Simulation summary

When Cs2O8S2 (space group P21/c, #14) is calculated with DFT-r2SCAN, the vibrational entropy (50 K) is 67 J/(mol K), the vibrational entropy (100 K) is 143 J/(mol K), the vibrational entropy (200 K) is 245 J/(mol K), the vibrational entropy (298 K) is 320 J/(mol K), the vibrational entropy (600 K) is 485 J/(mol K) and the vibrational entropy (1000 K) is 624 J/(mol K). We ran DFT-r2SCAN on Ag2F8SrTi (space group P2/m, #10) and found that its vibrational entropy (50 K) is 54 J/(mol K), its vibrational entropy (100 K) is 137 J/(mol K), its vibrational entropy (200 K) is 272 J/(mol K), its vibrational entropy (298 K) is 371 J/(mol K), its vibrational entropy (600 K) is 565 J/(mol K) and its vibrational entropy (1000 K) is 715 J/(mol K). When BaZn2(PO4)2 (space group P21/c) is calculated with DFT-r2SCAN, the vibrational entropy (50 K) is 30 J/(mol K), the vibrational entropy (100 K) is 86 J/(mol K), the vibrational entropy (200 K) is 186 J/(mol K), the vibrational entropy (298 K) is 265 J/(mol K), the vibrational entropy (600 K) is 445 J/(mol K) and the vibrational entropy (1000 K) is 597 J/(mol K). We ran DFT-r2SCAN on B-type O3Sc2 and found that its vibrational entropy (50 K) is 2.5 J/(mol K), its vibrational entropy (100 K) is 14.5 J/(mol K), its vibrational entropy (200 K) is 49.5 J/(mol K), its vibrational entropy (298 K) is 83.0 J/(mol K), its vibrational entropy (600 K) is 158.0 J/(mol K) and its vibrational entropy (1000 K) is 218.5 J/(mol K). Experiment gives O3Sc2 (Ia-3) a standard entropy of 77 J/(mol K) (298 K). We ran DFT-r2SCAN on KCa12Si4O18(SO4)2F (space group R-3m) and found that its vibrational entropy (50 K) is 46 J/(mol K), its vibrational entropy (100 K) is 202 J/(mol K), its vibrational entropy (200 K) is 557 J/(mol K), its vibrational entropy (298 K) is 856 J/(mol K), its vibrational entropy (600 K) is 1513 J/(mol K) and its vibrational entropy (1000 K) is 2056 J/(mol K). We ran r²SCAN+rVV10 on AmI2 (space group P21/c, #14) and found that its vibrational entropy (50 K) is 42.6 J/(mol K), its vibrational entropy (100 K) is 85.2 J/(mol K), its vibrational entropy (200 K) is 134.4 J/(mol K), its vibrational entropy (298 K) is 163.8 J/(mol K), its vibrational entropy (600 K) is 216.0 J/(mol K) and its vibrational entropy (1000 K) is 254.1 J/(mol K). We ran DFT-r2SCAN on AuFO (space group R-3, #148) and found that its vibrational entropy (50 K) is 11.7 J/(mol K), its vibrational entropy (100 K) is 29.1 J/(mol K), its vibrational entropy (200 K) is 56.4 J/(mol K), its vibrational entropy (298 K) is 77.7 J/(mol K), its vibrational entropy (600 K) is 123.0 J/(mol K) and its vibrational entropy (1000 K) is 159.6 J/(mol K). We ran r²SCAN+U on CoPtIrO6 (space group P-31c) and found that its vibrational entropy (50 K) is 10.8 J/(mol K), its vibrational entropy (100 K) is 40.5 J/(mol K), its vibrational entropy (200 K) is 105.3 J/(mol K), its vibrational entropy (298 K) is 164.7 J/(mol K), its vibrational entropy (600 K) is 297.0 J/(mol K) and its vibrational entropy (1000 K) is 405.9 J/(mol K). When orthorhombic Br3CsPb (space group Pnma, #62) is calculated with r²SCAN+rVV10, the vibrational entropy (50 K) is 82.0 J/(mol K), the vibrational entropy (100 K) is 154.0 J/(mol K), the vibrational entropy (200 K) is 236.0 J/(mol K), the vibrational entropy (298 K) is 285.0 J/(mol K), the vibrational entropy (600 K) is 371.5 J/(mol K) and the vibrational entropy (1000 K) is 435.0 J/(mol K). When rock-salt HoSe is calculated with DFT-r2SCAN, the vibrational entropy (50 K) is 13.8 J/(mol K), the vibrational entropy (100 K) is 34.6 J/(mol K), the vibrational entropy (200 K) is 64.2 J/(mol K), the vibrational entropy (298 K) is 83.0 J/(mol K), the vibrational entropy (600 K) is 117.2 J/(mol K) and the vibrational entropy (1000 K) is 142.6 J/(mol K). We ran DFT-r2SCAN on AsRuTa (space group F-43m, #216) and found that its vibrational entropy (50 K) is 6.0 J/(mol K), its vibrational entropy (100 K) is 26.1 J/(mol K), its vibrational entropy (200 K) is 64.2 J/(mol K), its vibrational entropy (298 K) is 91.2 J/(mol K), its vibrational entropy (600 K) is 141.6 J/(mol K) and its vibrational entropy (1000 K) is 179.4 J/(mol K). We ran DFT-r2SCAN on SrTb2S4 (space group Pnma) and found that its vibrational entropy (50 K) is 25.9 J/(mol K), its vibrational entropy (100 K) is 80.5 J/(mol K), its vibrational entropy (200 K) is 171.5 J/(mol K), its vibrational entropy (298 K) is 234.5 J/(mol K), its vibrational entropy (600 K) is 352.1 J/(mol K) and its vibrational entropy (1000 K) is 440.3 J/(mol K). When Ge2S3 (space group Pnma, #62) is calculated with r²SCAN+rVV10, the vibrational entropy (50 K) is 17.0 J/(mol K), the vibrational entropy (100 K) is 47.0 J/(mol K), the vibrational entropy (200 K) is 105.0 J/(mol K), the vibrational entropy (298 K) is 148.0 J/(mol K), the vibrational entropy (600 K) is 230.5 J/(mol K) and the vibrational entropy (1000 K) is 293.5 J/(mol K). When olivine-type AsLiMgO4 is calculated with DFT-r2SCAN, the vibrational entropy (50 K) is 4.9 J/(mol K), the vibrational entropy (100 K) is 23.1 J/(mol K), the vibrational entropy (200 K) is 72.8 J/(mol K), the vibrational entropy (298 K) is 117.6 J/(mol K), the vibrational entropy (600 K) is 218.4 J/(mol K) and the vibrational entropy (1000 K) is 302.4 J/(mol K). When CaCo2Ga3 (space group Cmcm, #63) is calculated with DFT-r2SCAN, the vibrational entropy (50 K) is 16.2 J/(mol K), the vibrational entropy (100 K) is 61.8 J/(mol K), the vibrational entropy (200 K) is 141.0 J/(mol K), the vibrational entropy (298 K) is 195.6 J/(mol K), the vibrational entropy (600 K) is 297.0 J/(mol K) and the vibrational entropy (1000 K) is 372.6 J/(mol K). We ran r²SCAN+U on Ca2MoO6Y (space group P21/c, #14) and found that its vibrational entropy (50 K) is 11 J/(mol K), its vibrational entropy (100 K) is 49 J/(mol K), its vibrational entropy (200 K) is 136 J/(mol K), its vibrational entropy (298 K) is 209 J/(mol K), its vibrational entropy (600 K) is 363 J/(mol K) and its vibrational entropy (1000 K) is 485 J/(mol K). We ran r²SCAN+rVV10 on InTe (space group R3m, #160) and found that its vibrational entropy (50 K) is 19.4 J/(mol K), its vibrational entropy (100 K) is 42.4 J/(mol K), its vibrational entropy (200 K) is 73.0 J/(mol K), its vibrational entropy (298 K) is 92.0 J/(mol K), its vibrational entropy (600 K) is 126.4 J/(mol K) and its vibrational entropy (1000 K) is 151.8 J/(mol K). Experimentally, InTe (I4/mcm) has a standard entropy of 105.7 J/(mol K) (298 K). When Ba3Cr2S6 (space group R-3c, #167) is calculated with DFT-r2SCAN, the vibrational entropy (50 K) is 37 J/(mol K), the vibrational entropy (100 K) is 118 J/(mol K), the vibrational entropy (200 K) is 257 J/(mol K), the vibrational entropy (298 K) is 355 J/(mol K), the vibrational entropy (600 K) is 540 J/(mol K) and the vibrational entropy (1000 K) is 679 J/(mol K). When Tm2O3 (space group Ia-3) is calculated with DFT-r2SCAN, the vibrational entropy (50 K) is 8.0 J/(mol K), the vibrational entropy (100 K) is 28.5 J/(mol K), the vibrational entropy (200 K) is 72.0 J/(mol K), the vibrational entropy (298 K) is 108.5 J/(mol K), the vibrational entropy (600 K) is 185.5 J/(mol K) and the vibrational entropy (1000 K) is 247.0 J/(mol K). Experiment gives Tm2O3 (Ia-3) a standard entropy of 139.7 J/(mol K) (298 K). When Be2Er2GeO7 (space group P-421m, #113) is calculated with DFT-r2SCAN, the vibrational entropy (50 K) is 13 J/(mol K), the vibrational entropy (100 K) is 48 J/(mol K), the vibrational entropy (200 K) is 127 J/(mol K), the vibrational entropy (298 K) is 198 J/(mol K), the vibrational entropy (600 K) is 364 J/(mol K) and the vibrational entropy (1000 K) is 505 J/(mol K). When YbBr2 (space group Pbcn) is calculated with r²SCAN+rVV10, the vibrational entropy (50 K) is 33.0 J/(mol K), the vibrational entropy (100 K) is 70.5 J/(mol K), the vibrational entropy (200 K) is 117.9 J/(mol K), the vibrational entropy (298 K) is 146.7 J/(mol K), the vibrational entropy (600 K) is 198.6 J/(mol K) and the vibrational entropy (1000 K) is 236.7 J/(mol K). We ran DFT-r2SCAN on AgSiF5 (space group C2/c) and found that its vibrational entropy (50 K) is 23.1 J/(mol K), its vibrational entropy (100 K) is 57.4 J/(mol K), its vibrational entropy (200 K) is 116.9 J/(mol K), its vibrational entropy (298 K) is 165.9 J/(mol K), its vibrational entropy (600 K) is 270.2 J/(mol K) and its vibrational entropy (1000 K) is 354.9 J/(mol K). We ran DFT-r2SCAN on perovskite CaO3Ru and found that its vibrational entropy (50 K) is 3.5 J/(mol K), its vibrational entropy (100 K) is 18.5 J/(mol K), its vibrational entropy (200 K) is 59.5 J/(mol K), its vibrational entropy (298 K) is 95.5 J/(mol K), its vibrational entropy (600 K) is 172.5 J/(mol K) and its vibrational entropy (1000 K) is 234.0 J/(mol K). When Ru3W (space group Pmmn, #59) is calculated with DFT-r2SCAN, the vibrational entropy (50 K) is 8.0 J/(mol K), the vibrational entropy (100 K) is 36.8 J/(mol K), the vibrational entropy (200 K) is 89.6 J/(mol K), the vibrational entropy (298 K) is 126.0 J/(mol K), the vibrational entropy (600 K) is 193.6 J/(mol K) and the vibrational entropy (1000 K) is 244.0 J/(mol K). We ran DFT-r2SCAN on Al3Co3Si (space group R-3m, #166) and found that its vibrational entropy (50 K) is 4.9 J/(mol K), its vibrational entropy (100 K) is 32.9 J/(mol K), its vibrational entropy (200 K) is 102.2 J/(mol K), its vibrational entropy (298 K) is 158.2 J/(mol K), its vibrational entropy (600 K) is 271.6 J/(mol K) and its vibrational entropy (1000 K) is 358.4 J/(mol K). When tetragonal CuO4Rh2 is calculated with DFT-r2SCAN, the vibrational entropy (50 K) is 8.4 J/(mol K), the vibrational entropy (100 K) is 32.2 J/(mol K), the vibrational entropy (200 K) is 84.0 J/(mol K), the vibrational entropy (298 K) is 130.9 J/(mol K), the vibrational entropy (600 K) is 235.9 J/(mol K) and the vibrational entropy (1000 K) is 321.3 J/(mol K). When K2O3Te (space group P-3, #147) is calculated with DFT-r2SCAN, the vibrational entropy (50 K) is 26.4 J/(mol K), the vibrational entropy (100 K) is 72.6 J/(mol K), the vibrational entropy (200 K) is 142.2 J/(mol K), the vibrational entropy (298 K) is 190.2 J/(mol K), the vibrational entropy (600 K) is 285.0 J/(mol K) and the vibrational entropy (1000 K) is 358.8 J/(mol K). When Ca7CuO12Pt2 (space group C2, #5) is calculated with DFT-r2SCAN, the vibrational entropy (50 K) is 24 J/(mol K), the vibrational entropy (100 K) is 108 J/(mol K), the vibrational entropy (200 K) is 299 J/(mol K), the vibrational entropy (298 K) is 462 J/(mol K), the vibrational entropy (600 K) is 801 J/(mol K) and the vibrational entropy (1000 K) is 1071 J/(mol K). We ran DFT-r2SCAN on BaCClNS (space group P21/m, #11) and found that its vibrational entropy (50 K) is 21.5 J/(mol K), its vibrational entropy (100 K) is 60.0 J/(mol K), its vibrational entropy (200 K) is 117.5 J/(mol K), its vibrational entropy (298 K) is 156.5 J/(mol K), its vibrational entropy (600 K) is 232.0 J/(mol K) and its vibrational entropy (1000 K) is 291.0 J/(mol K). When ClErH2O2 (space group P21/m, #11) is calculated with r²SCAN+rVV10, the vibrational entropy (50 K) is 9.0 J/(mol K), the vibrational entropy (100 K) is 29.4 J/(mol K), the vibrational entropy (200 K) is 71.4 J/(mol K), the vibrational entropy (298 K) is 106.8 J/(mol K), the vibrational entropy (600 K) is 185.4 J/(mol K) and the vibrational entropy (1000 K) is 249.6 J/(mol K). When Ca3I3P (space group I4132, #214) is calculated with r²SCAN+rVV10, the vibrational entropy (50 K) is 44.1 J/(mol K), the vibrational entropy (100 K) is 113.4 J/(mol K), the vibrational entropy (200 K) is 213.5 J/(mol K), the vibrational entropy (298 K) is 278.6 J/(mol K), the vibrational entropy (600 K) is 397.6 J/(mol K) and the vibrational entropy (1000 K) is 485.8 J/(mol K). When HgCd3Se4 (space group P-43m) is calculated with r²SCAN+rVV10, the vibrational entropy (50 K) is 80.8 J/(mol K), the vibrational entropy (100 K) is 166.4 J/(mol K), the vibrational entropy (200 K) is 284.8 J/(mol K), the vibrational entropy (298 K) is 360.8 J/(mol K), the vibrational entropy (600 K) is 497.6 J/(mol K) and the vibrational entropy (1000 K) is 599.2 J/(mol K).